First-principles data

Calculations on rocksalt lead sulphide with BLYP yield a conventional cell volume of 229.6 Å³ and a number of atoms in the cell of 8. With DFT (LDA), we obtain for MoNi₇ (P-6m2) a conventional cell volume (Z = 1) of 84.73 Å³ and a volume per atom of 10.59 Å³. Calculations on Ca₃In₂Ge₄ (C2/m) with DFT-r2SCAN yield a conventional cell volume (Z = 2) of 438.7 Å³. With PET-MAD-S 1.6 (machine-learned potential), we obtain for TaNbAg (P4/nmm) a conventional cell volume of 106.4 Å³, a number of atoms in the cell of 6 and a volume per atom of 17.74 Å³. With Stillinger-Weber (force field), we obtain for Zn5Se4Te (R3m) a conventional cell volume (hexagonal axes, 30 atoms) of 720.7 Å³. With DFT-HSE06, we obtain for Ag3Al5 (P2/m) a conventional cell volume of 134.0 Å³ and a number of atoms in the cell of 8. Calculations on Ni₈CP (P4/mmm) with DFT-PBEsol yield a conventional cell volume of 115.8 Å³ and a number of formula units Z of 1. With DFT-r2SCAN, we obtain for Sr₃LaScN₄ (Cm) a conventional cell volume of 349.9 Å³, a number of atoms in the cell of 18 and a volume per atom of 19.44 Å³.